1. orthorhombic Pd₃Nb₂S₈ (Pbam): r2SCAN elastic tensor component C44 13.2 GPa, elastic tensor component C55 16.7 GPa, elastic tensor component C66 31.7 GPa
2. monoclinic Pt₄Ni₃V₂ (C2/m): r2SCAN elastic tensor component C11 380 GPa, elastic tensor component C12 221 GPa, elastic tensor component C13 163 GPa, elastic tensor component C22 356 GPa, elastic tensor component C23 207 GPa, elastic tensor component C33 408 GPa
3. Ru2NbIn (Fm-3m): r2SCAN elastic tensor component C11 370 GPa, elastic tensor component C12 160 GPa, elastic tensor component C44 116 GPa
4. triclinic Ti₅CuS₁₀ (P1̄): r2SCAN elastic tensor component C45 -1.3 GPa, elastic tensor component C46 -3.3 GPa, elastic tensor component C56 19.3 GPa
5. Nb3Mn (Cmcm): r2SCAN elastic tensor component C11 215 GPa, elastic tensor component C12 103 GPa, elastic tensor component C13 103 GPa, elastic tensor component C22 200 GPa, elastic tensor component C23 97.4 GPa, elastic tensor component C33 201 GPa
6. triclinic C₈H₉NO₄S (P1̄): r2SCAN+rVV10 elastic tensor component C44 6.1 GPa, elastic tensor component C55 11.8 GPa, elastic tensor component C66 5.9 GPa, elastic tensor component C14 0.7 GPa, elastic tensor component C15 -7.0 GPa, elastic tensor component C16 -2.6 GPa
7. monoclinic WTiCa₂O₆ (P2₁/c): r2SCAN+U elastic tensor component C11 272 GPa, elastic tensor component C12 172 GPa, elastic tensor component C13 104 GPa, elastic tensor component C22 298 GPa, elastic tensor component C23 102 GPa, elastic tensor component C33 355 GPa
8. Rb2MgCdAs2 (P-4m2): r2SCAN+rVV10 elastic tensor component C11 67.4 GPa, elastic tensor component C12 10.6 GPa, elastic tensor component C13 16.6 GPa, elastic tensor component C33 42.2 GPa, elastic tensor component C44 10.6 GPa, elastic tensor component C66 26.5 GPa
9. hexagonal In₂CuLa₆ (P6̄2m): r2SCAN elastic tensor component C11 59.7 GPa, elastic tensor component C12 26.8 GPa, elastic tensor component C13 26.5 GPa, elastic tensor component C33 45.5 GPa, elastic tensor component C44 20.8 GPa
10. tetragonal IrRh₄Sr₂Sb₃ (P4̄m2): r2SCAN elastic tensor component C11 164 GPa, elastic tensor component C12 65.9 GPa, elastic tensor component C13 98.2 GPa, elastic tensor component C33 179 GPa, elastic tensor component C44 46.0 GPa, elastic tensor component C66 22.0 GPa
11. triclinic Bi₂CaF₁₂ (P1̄): r2SCAN+rVV10 elastic tensor component C45 -0.4 GPa, elastic tensor component C46 -3.6 GPa, elastic tensor component C56 4.4 GPa
12. cubic BiInZn (F4̄3m): r2SCAN+rVV10 elastic tensor component C11 80.3 GPa, elastic tensor component C12 36.5 GPa, elastic tensor component C44 6.1 GPa
13. triclinic C₂₄H₁₆Cl₄Cu₂FeN₈ (P1̄): r2SCAN+rVV10 elastic tensor component C24 -5.3 GPa, elastic tensor component C25 -0.1 GPa, elastic tensor component C26 2.7 GPa, elastic tensor component C34 -1.8 GPa, elastic tensor component C35 5.1 GPa, elastic tensor component C36 1.4 GPa
14. CoSeO4·H2O (C2/c): r2SCAN+U elastic tensor component C44 22.9 GPa, elastic tensor component C55 36.2 GPa, elastic tensor component C66 18.8 GPa, elastic tensor component C15 -23.7 GPa, elastic tensor component C25 -7.2 GPa, elastic tensor component C35 -9.6 GPa
15. two-layer pseudowollastonite (CaSiO3) (C2/c): r2SCAN elastic tensor component C11 134 GPa, elastic tensor component C12 50.5 GPa, elastic tensor component C13 71.0 GPa, elastic tensor component C22 128 GPa, elastic tensor component C23 72.5 GPa, elastic tensor component C33 170 GPa
16. tetragonal Sc₅CS₄ (I4/m): r2SCAN elastic tensor component C11 207 GPa, elastic tensor component C12 56.5 GPa, elastic tensor component C13 41.2 GPa, elastic tensor component C33 260 GPa, elastic tensor component C44 63.6 GPa, elastic tensor component C66 67.4 GPa
17. monoclinic Ag₂RuLa₄ (C2/m): r2SCAN elastic tensor component C44 11.5 GPa, elastic tensor component C55 16.2 GPa, elastic tensor component C66 23.4 GPa, elastic tensor component C15 -11.1 GPa, elastic tensor component C25 -3.1 GPa, elastic tensor component C35 -5.2 GPa
18. tetragonal Al₄GaZn₄ (I4/mmm): r2SCAN elastic tensor component C11 111 GPa, elastic tensor component C12 79.2 GPa, elastic tensor component C13 65.7 GPa, elastic tensor component C33 123 GPa, elastic tensor component C44 14.8 GPa, elastic tensor component C66 31.8 GPa
19. tetragonal Pd₃Mn₂ (I4/mmm): r2SCAN elastic tensor component C11 227 GPa, elastic tensor component C12 74.4 GPa, elastic tensor component C13 132 GPa, elastic tensor component C33 203 GPa, elastic tensor component C44 92.3 GPa, elastic tensor component C66 53.3 GPa
20. monoclinic RhCuTe₄ (P2/m): r2SCAN+rVV10 elastic tensor component C44 27.5 GPa, elastic tensor component C55 26.3 GPa, elastic tensor component C66 29.2 GPa, elastic tensor component C15 -4.1 GPa, elastic tensor component C25 11.9 GPa, elastic tensor component C35 -5.5 GPa
21. hexagonal NaC₃O₃N₃H₃Cl (P6₃/mmc): r2SCAN elastic tensor component C11 88.7 GPa, elastic tensor component C12 52.5 GPa, elastic tensor component C13 8.5 GPa, elastic tensor component C33 35.1 GPa, elastic tensor component C44 3.7 GPa
22. triclinic Fe₂NbV₃P₆O₂₄ (P1): r2SCAN+U elastic tensor component C24 -3.8 GPa, elastic tensor component C25 -3.5 GPa, elastic tensor component C26 -18.8 GPa, elastic tensor component C34 -8.4 GPa, elastic tensor component C35 -13.8 GPa, elastic tensor component C36 -6.9 GPa
23. Sr3TiV2O9 (C2): r2SCAN+U elastic tensor component C44 114 GPa, elastic tensor component C55 109 GPa, elastic tensor component C66 112 GPa, elastic tensor component C15 6.6 GPa, elastic tensor component C25 4.2 GPa, elastic tensor component C35 8.0 GPa
24. tetragonal CuRh₄ (I4/m): r2SCAN elastic tensor component C16 -37.1 GPa
25. triclinic Co₃OF₅ (P1̄): r2SCAN+U elastic tensor component C44 43.4 GPa, elastic tensor component C55 52.5 GPa, elastic tensor component C66 72.2 GPa, elastic tensor component C14 8.1 GPa, elastic tensor component C15 -21.8 GPa, elastic tensor component C16 -1.6 GPa
26. tetragonal Ag₂RhLa (I4/mmm): r2SCAN elastic tensor component C11 131 GPa, elastic tensor component C12 116 GPa, elastic tensor component C13 64.8 GPa, elastic tensor component C33 126 GPa, elastic tensor component C44 35.8 GPa, elastic tensor component C66 59.6 GPa
27. trigonal IrAgCaF₆ (P3̄1c): r2SCAN elastic tensor component C11 88.0 GPa, elastic tensor component C12 61.5 GPa, elastic tensor component C13 43.1 GPa, elastic tensor component C33 32.5 GPa, elastic tensor component C44 14.2 GPa, elastic tensor component C15 1.6 GPa
28. tetragonal GaZn₂SrGe (I4mm): r2SCAN elastic tensor component C11 124 GPa, elastic tensor component C12 27.0 GPa, elastic tensor component C13 35.5 GPa, elastic tensor component C33 124 GPa, elastic tensor component C44 54.1 GPa, elastic tensor component C66 37.9 GPa
29. tetragonal PdIr₂Rh₃ (P4/mmm): r2SCAN elastic tensor component C11 527 GPa, elastic tensor component C12 146 GPa, elastic tensor component C13 202 GPa, elastic tensor component C33 424 GPa, elastic tensor component C44 169 GPa, elastic tensor component C66 129 GPa
30. monoclinic CuZnS₂O₈ (P2₁/c): r2SCAN elastic tensor component C11 111 GPa, elastic tensor component C12 67.7 GPa, elastic tensor component C13 38.7 GPa, elastic tensor component C22 170 GPa, elastic tensor component C23 50.7 GPa, elastic tensor component C33 103 GPa
31. tetragonal CuIr₂Rh₉ (P4/mmm): r2SCAN elastic tensor component C11 441 GPa, elastic tensor component C12 209 GPa, elastic tensor component C13 205 GPa, elastic tensor component C33 428 GPa, elastic tensor component C44 180 GPa, elastic tensor component C66 184 GPa
32. CaZn11Ge (C2/m): r2SCAN elastic tensor component C44 55.6 GPa, elastic tensor component C55 43.5 GPa, elastic tensor component C66 40.9 GPa, elastic tensor component C15 -4.6 GPa, elastic tensor component C25 5.8 GPa, elastic tensor component C35 -5.2 GPa